Computed values

AuFePd4 [Pmmm]; r2SCAN; stiffness matrix element C11: 221 GPa; stiffness matrix element C12: 173 GPa; stiffness matrix element C13: 126 GPa; stiffness matrix element C22: 207 GPa; stiffness matrix element C23: 165 GPa; stiffness matrix element C33: 244 GPa
CuInSn [P21/m]; r2SCAN; volume: 21.6 A^3/atom
Ta7Cu10Ga34 [Cmmm]; r2SCAN; ΔH_f: -0.17 eV per atom
La2Sn2O7 (lanthanum stannate) [Fd-3m], electrons; r2SCAN with spin–orbit coupling; Seebeck coefficient at 900 K and a carrier concentration of 1e+18 cm⁻³: -507 μV/K; Seebeck coefficient at 900 K and a carrier concentration of 1e+19 cm⁻³: -311 μV/K; Seebeck coefficient at 900 K and a carrier concentration of 1e+20 cm⁻³: -135 μV/K
Ge2Mg [R-3m]; r2SCAN; modulus of rigidity (G): 32.0 GPa; Young's modulus E: 81.4 GPa; Poisson's ratio: 0.27; density: 4.53 g cm⁻³; inverse volume compressibility: 59.1 GPa; A^U: 0.39
Pd13Rh2 [P-1]; r2SCAN; rhodium 4d occupation number per atom: 8.1; centroid of the occupied Rh 4d PDOS (E_F = 0): -2.65 eV; palladium 4d occupation number per atom: 9.2; centroid of the occupied Pd 4d PDOS (E_F = 0): -2.70 eV
Rb4CuAgP2 [C2/m]; r2SCAN with spin–orbit coupling; energy separation of the spin-split valence bands: 0.00 meV; VB spin-splitting coefficient α: 0.00 eV Å; magnitude of the conduction-band spin splitting: 0.00 meV; spin-splitting coefficient α_CB: 0.00 eV Å
CaN2Ta [R-3m]; PBEsol; K_0: 215 GPa
spinel tricobalt tetrasulfide; r2SCAN; AFM–PM transition temperature T_N: 248 K; T_MF: 346 K; Curie–Weiss temperature: -281 K; bandwidth of the spin-wave dispersion: 69 meV; highest magnon speed: 29 km/s
H2Sm2Tl [I4/mmm]; r2SCAN, from the optical spectrum; plasma frequency ω_p of the free electrons: 3.51 eV
Mg2N8Si5 [Cc], electrons; r2SCAN with spin–orbit coupling; Seebeck coefficient at 300 K and a carrier concentration of 1e+18 cm⁻³: -386 μV/K; Seebeck coefficient at 300 K and a carrier concentration of 1e+19 cm⁻³: -197 μV/K; Seebeck coefficient at 300 K and a carrier concentration of 1e+20 cm⁻³: -61 μV/K
K2S2 (potassium disulfide) [P-62m]; r2SCAN+rVV10; K_0: 22 GPa
Ba2SnTe3 [P-3m1]; r2SCAN+rVV10; E(VB) − E(VB−1): 0.32 eV
amorphous Zr0.58La0.3Si0.12O1.85; r2SCAN+rVV10 (remark: a learned potential made the glass); Cahill-Pohl minimum thermal conductivity at 300 K: 0.95 W/(m·K); Cahill-Pohl lower limit to the thermal conductivity at high T: 1.1 W/(m·K); compressional wave velocity: 5.47 km/s; transverse sound speed c_T: 2.81 km/s
AuMo2Se4 [Fd-3m]; N12 (remark: not the ground state; doubtful); ΔH_f: -0.01 eV per atom
AsLa2P4Sc3 [Imm2], +1.6% biaxial strain in the (010) plane; r2SCAN; largest As–ligand distance in the first coordination shell: 3.027 Å; strain along the (010) plane normal: -0.656 %
ZrTeSe4 [C2/m], -3% biaxial strain in the (100) plane; rev-vdW-DF2; harmonic mean of the directional hole effective masses: 0.149 mₑ; energy relative to the unstrained structure: 17.52 meV/atom; average in-plane normal stress (+ tensile, − compressive): -3.632 GPa
AgInLa2 [Pmm2]; r2SCAN; reflectivity at 450 nm: 51 %; reflectivity at 550 nm: 58 %; reflectivity at 633 nm: 59 %; reflectivity at 650 nm: 59 %
ordered Cd0.75Zn0.25S(110) slab [P-43m], CdZnS2 termination above S, from the bulk band edges; HSE06; surface electron affinity χ: 4.41 eV
AgIr2Mg8 [C2/m]; r2SCAN; iridium 5d occupation number per atom: 8.8; centroid of the occupied Ir 5d PDOS (E_F = 0): -2.23 eV; silver 4d occupation number per atom: 9.9; centroid of the occupied Ag 4d PDOS (E_F = 0): -5.24 eV
CsNaTe [P4/nmm], electrons; HSE06 with spin–orbit coupling; Seebeck coefficient at 900 K and a carrier concentration of 1e+18 cm⁻³: -452 μV/K; Seebeck coefficient at 900 K and a carrier concentration of 1e+19 cm⁻³: -259 μV/K; Seebeck coefficient at 900 K and a carrier concentration of 1e+20 cm⁻³: -113 μV/K
B2BaIrRh [I-4m2]; HSE06; lowest zone-centre optic mode frequency (negative when imaginary): 75.38 cm^-1
Cd2Pt [Fm-3m]; LDA (remark: without LO-TO splitting); maximum zone-center phonon frequency (no LO-TO splitting): 154 cm^-1
periclase (magnesium oxide), complex of sodium incorporated on the magnesium sublattice and titanium incorporated on the magnesium sublattice (Na_{Mg}–Ti_{Mg}); HSE06 (remark: shallow levels aren't counted); highest charge state in which the defect is stable: 1 e; min. stable charge state: -1 e
ordered In0.25Ga0.75As0.5Sb0.5 [Amm2]; SG4; ΔH_f: -0.10 eV per atom
BiSe6Tl3Y2 [C2/m]; r2SCAN+rVV10 shifted to the HSE06 gap; long-wavelength index of refraction: 3.05; ε_∞: 9.32; refractive index at 589 nm: 3.64; long-wavelength birefringence: 0.088; double refraction for 589 nm light: 0.199; photon energy hν at the 1 per micron onset of direct absorption: 2.17 eV
Zr3Sc3Ru2Pd4 [I4/mmm]; MACE-MPA-0 (machine-learned potential); lowest zone-centre optic mode frequency (negative when imaginary): 65.01 cm^-1
alpha-tin monoxide [P4/nmm], potassium incorporated on the tin sublattice (K_{Sn}); HSE06; magnetic moment (q = -1): 0 Bohr magnetons
Se4SnSr3 [Pmm2]; r2SCAN with spin–orbit coupling (remark: The undoped crystal's own electrons and holes change the coefficient by 10 μV/K or more up to 10¹⁸ per cm³ at 900 K, and the second set's often at heavier doping and lower temperature too. Those values hang on the gap, and on giving electrons and holes the same relaxation time. r2SCAN usually makes a gap too narrow. HSE06 gives these bands a gap of 0.98 eV); undoped electrical conductivity over relaxation time along the a axis at 600 K: 0.0026 ×10¹⁸ per Ω m s; undoped electrical conductivity over relaxation time along the a axis at 900 K: 0.063 ×10¹⁸ per Ω m s; σ_cc/τ at zero doping and T = 600 K: 0.0028 ×10¹⁸ per Ω m s; σ_cc/τ at zero doping and T = 900 K: 0.063 ×10¹⁸ per Ω m s
Rb2PbSnBr6 [P21/c]; r2SCAN shifted to the HSE06 gap with spin–orbit coupling; n_a(589 nm): 2.35; n (E ∥ b, λ = 589 nm): 2.41; refractive index n for 589 nm light polarised normal to (001): 2.45
Ba8In8O19 [Cm]; r2SCAN; LTC in the direction of easiest heat flow at 300 K from the phonon Boltzmann equation at the r2SCAN level: 2.16 W/(m·K)
Br2HK [R-3m], -3.6% uniaxial strain along [1-100]; PBEsol; energy relative to the unstrained structure: 0.487 meV/atom; uniaxial stress σ (positive in tension): -0.105 GPa